First-principles data

Q: What does r2SCAN meta-GGA give for the Pt-Cu-Zn compound PtCu2Zn (No. 59)?
A: The smallest copper–copper separation d_min is 2.59 angstrom and the distance between the nearest platinum and zinc atoms is 2.61 angstrom.

Q: What does r²SCAN+U give for Cs2KVOF5 (No. 107)?
A: The distance between the nearest vanadium and oxygen atoms is 1.64 angstrom, the distance between the nearest vanadium and fluorine atoms is 1.95 angstrom, the distance between the nearest potassium and fluorine atoms is 2.57 angstrom and the distance between the nearest cesium and fluorine atoms is 3.15 angstrom.

Task: estimate the r²SCAN+rVV10 result for CsEu2Cl6 (cesium europium chloride) (No. 162).
Answer: distance between the nearest europium and chlorine atoms 2.77 angstrom and distance between the nearest cesium and chlorine atoms 3.43 angstrom

Q: What does r²SCAN+U+rVV10 give for Rb2NaNiCl6 (rubidium sodium nickel chloride) (No. 164)?
A: The distance between the nearest nickel and chlorine atoms is 2.36 angstrom, the distance between the nearest sodium and chlorine atoms is 2.67 angstrom and the distance between the nearest rubidium and chlorine atoms is 3.40 angstrom.

Q: What does r2SCAN meta-GGA give for Cu3Au-type VPt3?
A: The distance between the nearest vanadium and platinum atoms is 2.76 angstrom.

Q: What does r2SCAN meta-GGA give for the Hf-Ti-Rh compound Hf3Ti2Rh3 (No. 71)?
A: The distance between the nearest hafnium and rhodium atoms is 2.77 angstrom and the smallest titanium–titanium separation d_min is 2.78 angstrom.

Task: estimate the r2SCAN meta-GGA result for Zr2FeSi (zirconium iron silicide) (No. 38).
Answer: distance between the nearest iron and silicon atoms 2.49 angstrom and distance between the nearest zirconium and iron atoms 2.72 angstrom

Q: What does r2SCAN meta-GGA give for Pd2VO6 (palladium vanadium oxide) (No. 136)?
A: The distance between the nearest vanadium and oxygen atoms is 1.89 angstrom and the distance between the nearest palladium and oxygen atoms is 1.99 angstrom.